DFT results

Q: What does LDA give for rhombohedral Sn$_{4}$S$_{7}$Se (space group R3m)?
A: The unit cell volume (hexagonal axes) is 822.9 Å³ and the number of formula units Z is 3.

Q: What does HSE06 give for hexagonal niobium carbide NbC (space group P-6m2)?
A: The unit cell volume (2 atoms) is 22.79 Å³ and the volume per atom is 11.40 Å³.